Task: estimate the DFT-r2SCAN result for H at an interstitial site in tetragonal Hg2SnSiP4 [I-4].
Answer: effective volume of one added hydrogen atom 17.1 Å³ and change in total magnetic moment of the cell on adding one H atom 0.00 Bohr magnetons

Task: estimate the r2SCAN+U result for triclinic NiTiO3 (nickel titanium oxide) [P1].
Answer: valence band edge splitting ΔEv between spin channels 0.25 eV and fully spin-polarised energy range at the bottom of the conduction band 0.06 eV

Task: estimate the r2SCAN+rVV10 result for a cubic zinc sulfide (110)/cubic ceria(110) junction.
Answer: work of separation W_sep 1.26 J m-2, shortest film–substrate distance 1.97 Å and interface dipole 2.50 eV

Task: estimate the r2SCAN+rVV10 result for monoclinic Tl3Sr2UTe6 [C2/m].
Answer: average volume per atom 37 Å³ per atom

Task: estimate the r2SCAN + SOC result for monoclinic CoNiIr2 [C2/m].
Answer: μ_orb of Co (spins ∥ [301]) 0.103 Bohr magnetons and μ_orb of Ni (spins ∥ [301]) 0.054 Bohr magnetons

Q: What does r2SCAN+rVV10 give for Sn4TeSe4 [I4/m]?
A: The tin 5s density of states at the Fermi energy per eV per tin atom is 0.24, the tin 5p density of states at the Fermi energy per eV per tin atom is 0.14, the tellurium 5s density of states at the Fermi energy per eV per tellurium atom is 0.022, the tellurium 5p density of states at the Fermi energy per eV per tellurium atom is 0.47 and the selenium 4p density of states at the Fermi energy per eV per selenium atom is 0.39.

Q: What does GW (G0W0@r2SCAN) give for monoclinic Ca2CrSbO6 [P21/c]?
A: The calculated min. direct gap is 3.25 eV, the calculated Eg^SOC is 3.24 eV, the energy separation between the spin-up and spin-down valence band maxima is 2.07 eV, the separation of the spin-resolved conduction band edges Ec↑ and Ec↓ is 0.61 eV, the renormalisation factor Z at the valence-band maximum is 0.72 and the quasiparticle weight at the conduction band minimum is 0.75.

Q: What does DFT-r2SCAN give for tetragonal Nb3Si [I-4] (at 600 K)?
A: The cutoff frequency for 50% of the phonon heat transport in 100 nm grains is 68 1/cm and the cutoff frequency for 90% of the phonon heat transport in 100 nm grains is 148 1/cm.

Q: What does DFT-r2SCAN give for orthorhombic Y6Rh5Zn [Immm]?
A: The average volume per atom is 20 Å³ per atom.

Task: estimate the HSE06 + SOC result for p-type carriers in orthorhombic ZnBeSe2 [Pmn21].
Answer: Seebeck coefficient α for a doping density of 1e+18/cm³ at 300 K 435 μV/K, Seebeck coefficient α for a doping density of 1e+19/cm³ at 300 K 244 μV/K, Seebeck coefficient α for a doping density of 1e+20/cm³ at 300 K 95 μV/K and Seebeck coefficient α for a doping density of 1e+21/cm³ at 300 K 37 μV/K

Task: estimate the r2SCAN with HSE06 band edges result for a Cl-for-O substitution in orthorhombic La3GaO6 [Cmc21] (site 4a at 0 0.45 0.7, in the growth that favours it most).
Answer: formation energy at the VBM for charge state +1 -1.72 eV, formation energy at the VBM for charge state 0 2.55 eV and formation energy at the VBM for charge state -1 6.54 eV

Q: What does r2SCAN+D3(BJ) give for tetragonal Li3PTe4 [I-42m]?
A: The softest optical mode frequency at q = 0 (negative if unstable) is 28.04 1/cm, the mean high-frequency relative permittivity is 6.602 and the polarization-averaged long-wavelength refractive index is 2.570.

Q: What does DFT-r2SCAN give for hexagonal GdHg3 [P63/mmc]?
A: The bare Drude plasma energy is 4.69 eV, the lowest bare plasma energy over all polarisations is 4.56 eV, the position of the lowest plasmon resonance is 11.40 eV, the plasmonic quality factor −ε1/ε2 at 633 nm is 0.63, the solar energy absorption of an opaque layer is 31 % and the daylight transmission at 10 nm thickness is 29 %.

Task: estimate the DFT-r2SCAN result for Ir2Pb5 [C2/c].
Answer: theoretical density 13.69 g/cm³, ⟨dNN⟩ 2.780 Å, unit-cell parameter a 15.13 Å, b 6.717 Å, lattice constant c 6.953 Å and angle between the a and c axes of the conventional cell 102.8 deg

Q: What does DFT-r2SCAN give for trigonal Cd5ZnS5Te [P3m1]?
A: The compression modulus is 58 GPa.

Task: estimate the r2SCAN+rVV10 with HSE06 band edges result for the interface between gold(001) and strontium orthotitanate (001) (K2NiF4 structure).
Answer: Schottky barrier Φn 1.66 eV